Simulation summary

FeCrO2F2 (Pmm2) was studied in r2SCAN+U+rVV10, where its band gap pressure coefficient equals -2.1 meV/GPa, its calculated band gap volume deformation potential equals 0.12 eV, its calculated logarithmic volume derivative of the minimum direct bandgap equals 0.12 eV, its fractional change in magnetic moment per fractional change in volume equals 0.04 and its bulk modulus B equals 57.7 GPa.